First-principles data

compound  space group  functional  result
MgTaPd4  C2/m  DFT (r2SCAN)  first-neighbor distance r(Ta–Pd) 2.75 Å; first-neighbor distance r(Mg–Pd) 2.76 Å; shortest Pd–Pd distance 2.76 Å
intermetallic Sn8Bi  I4/mmm  DFT (r2SCAN)  shortest Sn–Sn distance 3.25 Å; shortest Bi–Bi distance 3.34 Å
KZn(HPO4)(H2PO4)·H2O  P-1  DFT (r2SCAN)  first-neighbor distance r(H–O) 0.97 Å; first-neighbor distance r(P–O) 1.51 Å; first-neighbor distance r(Zn–O) 1.92 Å; first-neighbor distance r(K–O) 2.81 Å
potassium thallium fluoride KTlF3  P-1  DFT (r2SCAN)  first-neighbor distance r(Tl–F) 2.18 Å; first-neighbor distance r(K–F) 2.63 Å